Calculated properties

At the DFT-r2SCAN level, the silver palladium fluoride Ag6PdF8 in #162 shows an energy above the convex hull of 52 meV per atom, a cohesive energy of 3.06 eV/atom and a ρ of 6.90 g/cm^3.
At the DFT-r2SCAN level, Zr4Ru in R-3m shows a lattice constant a of 4.860 Å, a c-axis lattice parameter of 15.08 Å, a ρ of 7.526 g/cm^3, a mean nearest-neighbour (NN) spacing of 2.795 Å and an average distance from Zr to its 4 nearest neighbors of 2.897 Å.